Compound; Space group; Method; Net moment [μB/atom]
MoNi6Au; P4/mmm; r²SCAN; 0.0